Calculations on Pd₇MnTe₂ [I4/mmm] with r2SCAN yield a magnetic moment of 4.77 μB/formula unit.
Calculations on BeTe [F4̄3m] with r2SCAN yield a total spin moment per formula unit of 0.00 μB.
With PBE, we obtain for NiCo₄Fe₃ [Amm2] (remark: another spin order may be lower) a magnetic moment per formula unit of 14.44 μB.
Calculations on BiNa₂O₂Cl [P1̄] with HSE06+D3 yield a magnetic moment of 0.00 μB per formula unit.
Calculations on NbRbSBr₄ [C2] with r2SCAN yield a magnetic moment of 0.00 μB per formula unit.
With PBE, we obtain for Ta₄LaB₄ [Immm] a net magnetisation of 0.00 μB per formula unit.
With r2SCAN, we obtain for BaK₂Po₂ [P3̄m1] a total magnetic moment per formula unit of 0.00 μB.
With r2SCAN, we obtain for Cu₃LaSe₃ [P3̄1m] a total spin moment per formula unit of 0.00 μB.